Calculated properties

r2SCAN+rVV10 with HSE06 band edges run on InAsSe (Pnma), point defect V(As), under the most favorable growth conditions for the defect finished: charge-state 0 formation energy (EF at the VB maximum) = 1.45 eV, charge-state -1 formation energy (EF at the VB maximum) = 1.50 eV
r²SCAN run on LiMn5Te6 (P-31m) finished: B0 = 49 GPa
r²SCAN run on beta-lutetium pyrosilicate finished: F_vib including zero-point energy at 50 K = 83 meV/atom, F_vib including zero-point energy at 100 K = 82 meV/atom, F_vib including zero-point energy at 200 K = 73 meV/atom, F_vib including zero-point energy at 298 K = 59 meV/atom, F_vib including zero-point energy at 600 K = -19 meV/atom, F_vib including zero-point energy at 1000 K = -176 meV/atom
r2SCAN+U run on strontium manganese pyrophosphate (P2₁/c), evaluated at temperature T = 300 K finished: third- to second-order force ratio F3/F2 in percent at classical thermal displacements = 13, four-phonon share of heat-carrying phonon scattering in per cent = 10, percent of lattice heat conduction due to interband phonon tunneling = 20
r2SCAN+rVV10 shifted to the HSE06 gap run on Tl2HfI2Br4 (C2/m) finished: long-wavelength refractive index = 2.20, high-frequency dielectric constant = 4.85, refractive index at a wavelength of 589 nm = 2.32, long-wavelength refractive-index anisotropy = 0.017, optical anisotropy Δn (589 nm) = 0.021, Abbe number (νd) = 14
HSE run on RuInO₄ (P2₁/c) finished: theoretical direct band gap = 1.90 eV
r2SCAN+rVV10 run on B2 thorium monotelluride finished: spectral position of the reflectivity minimum = 430 nm, reflectivity at the bottom of the spectral dip = 26 %
r2SCAN+U shifted to the HSE06 gap run on VSb₄O₁₂ (P1) finished: direct optical absorption onset E_onset at 1 μm⁻¹ = 2.96 eV, theoretical blueshift of the absorption onset from the bandgap = 0.13 eV, direct optical absorption onset E_onset at 10 μm⁻¹ = 4.13 eV, direct absorption coefficient at 589 nm = 0.00 per μm, photovoltaic efficiency limit of a 0.5 μm film from direct optical transitions = 4.4 %
r2SCAN+U run on Ni₅Se₄O₁₂Br₂ (P1̄) finished: ratio of bulk modulus to shear modulus = 1.91, vl = 4.57 km s⁻¹, shear wave velocity = 2.54 km s⁻¹, Debye-averaged speed of sound = 2.83 km s⁻¹, Debye temperature θD = 344 K, minimum phonon thermal conductivity = 0.89 W/m·K
HSE run on Co₃Si (Pm3̄m), +1.5% biaxial (111) strain at constant perpendicular cell length (remark: without LO-TO splitting) finished: highest optical phonon frequency at Γ = 298 cm-1
HSE run on LN-type zinc metatitanate, point defect Al(Ti) finished: (+1/-1) level relative to the valence band maximum = 0.69 eV, (+1/-1) level's depth below the conduction band minimum = 3.88 eV
GGA-PBEsol run on Mg₂SiTe₂Se₂ (Fmm2) (remark: doubtful) finished: harmonic average of the effective mass of holes over crystal directions = 0.747 m_e